DFT results

When Al5Rh2 [#194] is calculated with r²SCAN, the interband ε2 at 0.5 eV is 19, the interband ε2 at 0.75 eV is 39, the interband ε2 at 1 eV is 51, the interband ε2 at 1.25 eV is 34, the interband ε2 at 1.5 eV is 19 and the interband ε2 at 2 eV is 22.

When Y2CdCl8 [C2/m] is calculated with r2SCAN+rVV10 shifted to the HSE06 gap, the n(0) is 1.87, the optical permittivity ε_opt is 3.50, the n at 589 nm is 1.91, the Δn (long-wavelength limit) is 0.087, the Δn at 589 nm is 0.095 and the Abbe value is 37.

We ran r²SCAN on SnIrCoTi [#216] and found that its Co–Sn nearest-neighbor distance is 2.70 Å, its Ti–Co nearest-neighbor distance is 2.70 Å and its Ti–Ir nearest-neighbor distance is 2.70 Å.

We ran r²SCAN on helium interstitial migration in bulk 2H-WS2 (charge state 0) and found that its migration energy for two-dimensional diffusion in the (0 0 1) plane is 0.95 eV.